Computed values

According to r2SCAN, the (110) Ta7AlN8 surface in Fm-3m (a half-occupied layer of Ta termination above 2 N) has an average surface stress (f_xx + f_yy)/2 (positive in tension) of 2.8 N/m.
According to r2SCAN, the (01-12) Fe3MnHf2 surface in R-3m (a half-occupied layer of MnFe termination above Hf) has an average surface stress (f_xx + f_yy)/2 (positive in tension) of 1.4 N/m.
According to r2SCAN, the (001) zirconium disilicide surface in Cmcm (ZrSi2 termination above ZrSi2) has an average surface stress (f_xx + f_yy)/2 (positive in tension) of 1.8 N/m.
At the r2SCAN level, the (010) PtSrBa2 surface in Pnna (a half-occupied layer of Sr termination above Ba) shows an average surface stress (f_xx + f_yy)/2 (positive in tension) of 0.1 N/m.
At the r2SCAN level, the (010) Ga2NiDy surface in Cmcm (Dy termination above 2 Ga) shows an average surface stress (f_xx + f_yy)/2 (positive in tension) of 0.5 N/m.
At the r2SCAN level, the (010) surface of rhodium(III) oxide(II) (O termination above 2 O) shows an average surface stress (f_xx + f_yy)/2 (positive in tension) of 1.8 N/m.
According to r2SCAN, the (110) surface of Mg2Pt in I4/mcm (ending in half a plane of Mg over Mg) has an average surface stress (f_xx + f_yy)/2 (positive in tension) of 0.5 N/m.
At the r2SCAN level, the (100) VZrP surface in Pnma (P termination above V) shows an average surface stress (f_xx + f_yy)/2 (positive in tension) of 1.8 N/m.
According to r2SCAN, the (100) InNi4Zr surface in F-43m (a half-occupied layer of Zr termination above 2 Ni) has an average surface stress (f_xx + f_yy)/2 (positive in tension) of 1.8 N/m.
According to r2SCAN+rVV10, the (-111) C26H36Cd2N2S6 surface in P-1 (H (out of HS) termination above H, C (out of CH), a half-occupied layer of H, H (out of CH), H2S, C, S (out of HS) and CdNH2) has an average surface stress (f_xx + f_yy)/2 (positive in tension) of 0.0 N/m.
At the r2SCAN+rVV10 level, the (001) C12H12Cl4Cu2N6 surface in C2/c (H termination above CH, H (out of CuH), C (out of C2H), C, Cl, N, C (out of CCl), CH (out of C2H), Cu (out of CuH), C and NH2Cl) shows an average surface stress (f_xx + f_yy)/2 (positive in tension) of 0.3 N/m.
At the r2SCAN level, the (111) In5Th3 surface in Cmcm (Th termination above Th and 3 In) shows an average surface stress (f_xx + f_yy)/2 (positive in tension) of 1.1 N/m.
At the r2SCAN level, the (10-10) Al5Ir2 surface in P63/mmc (a half-occupied layer of Al termination above Al) shows an average surface stress (f_xx + f_yy)/2 (positive in tension) of 2.6 N/m.
According to r2SCAN, the (0001) surface of MgHf2Rh4Zn in R-3m (ending in half a plane of Mg over Rh) has an average surface stress (f_xx + f_yy)/2 (positive in tension) of 1.6 N/m.
At the r2SCAN level, the (10-11) germanium triphosphide surface in R-3m (GeP termination above 2 P) shows an average surface stress (f_xx + f_yy)/2 (positive in tension) of -0.5 N/m.
At the r2SCAN level, the (100) surface of Pr5Tl3 in I4/mcm (ending in Pr over Tl) shows an average surface stress (f_xx + f_yy)/2 (positive in tension) of -0.3 N/m.
At the r2SCAN+U level, the (110) Ti2MnO4 surface in I41/a (a half-occupied layer of Mn termination above O) shows an average surface stress (f_xx + f_yy)/2 (positive in tension) of 0.9 N/m.
At the r2SCAN+rVV10 level, the (111) rock-salt thulium antimonide surface (a half-occupied layer of Tm termination above Sb) shows an average surface stress (f_xx + f_yy)/2 (positive in tension) of -0.8 N/m.
According to r2SCAN, the (100) AgB2S4O16 surface in P-1 (O termination above SO2) has an average surface stress (f_xx + f_yy)/2 (positive in tension) of 0.1 N/m.
At the r2SCAN level, the (0001) shandite-type Sn2Ni3S2 surface (a half-occupied layer of Sn termination above S) shows an average surface stress (f_xx + f_yy)/2 (positive in tension) of 1.3 N/m.
At the r2SCAN level, the (11-20) ordered Mg0.5Hg0.5O surface in R-3m (MgHgO2 termination above MgHgO2) shows an average surface stress (f_xx + f_yy)/2 (positive in tension) of 0.3 N/m.
According to r2SCAN+U, the (001) surface of Ba2VO4 in I4/mmm (ending in BaO over VO2) has an average surface stress (f_xx + f_yy)/2 (positive in tension) of 1.0 N/m.
According to r2SCAN, the (001) Pd6Ca2Ge surface in C2/m (3 Pd termination above Ca) has an average surface stress (f_xx + f_yy)/2 (positive in tension) of 1.1 N/m.
According to r2SCAN, the (011) Sc2SbSe surface in Pmmn (Se termination above Sc) has an average surface stress (f_xx + f_yy)/2 (positive in tension) of 0.9 N/m.
According to r2SCAN, the (10-11) holmium digallide surface in P6/mmm (Ga termination above Ho) has an average surface stress (f_xx + f_yy)/2 (positive in tension) of 1.0 N/m.
According to r2SCAN, the (110) NiBaS2 surface in P4/nmm (a half-occupied layer of S termination above BaNiS) has an average surface stress (f_xx + f_yy)/2 (positive in tension) of 0.3 N/m.
At the r2SCAN+rVV10 level, the (11-20) surface of SnGe3Te4 in R3m (ending in half a plane of Ge2Te2 over SnGeTe2) shows an average surface stress (f_xx + f_yy)/2 (positive in tension) of 0.3 N/m.
At the r2SCAN+rVV10 level, the (001) NbBa3P3O surface in Pnma (Ba3P termination above 2 P) shows an average surface stress (f_xx + f_yy)/2 (positive in tension) of 0.6 N/m.
At the r2SCAN level, the (110) Ni2MgO4 surface in I41/a (a half-occupied layer of Mg termination above O) shows an average surface stress (f_xx + f_yy)/2 (positive in tension) of 1.5 N/m.
At the r2SCAN level, the (101) Ti3PbO7 surface in P21/m (O termination above Ti) shows an average surface stress (f_xx + f_yy)/2 (positive in tension) of 2.2 N/m.
At the r2SCAN level, the (10-10) ZnPdPr surface in P-62m (Pr termination above Pd) shows an average surface stress (f_xx + f_yy)/2 (positive in tension) of 0.7 N/m.
At the r2SCAN+rVV10 level, the (103) anti-Ruddlesden-Popper Ba4Sb2O surface (a half-occupied layer of Ba termination above Sb) shows an average surface stress (f_xx + f_yy)/2 (positive in tension) of 0.1 N/m.